DFT results

[r²SCAN] Cr2S3 (Pnma): V/N = 18.1 A^3/atom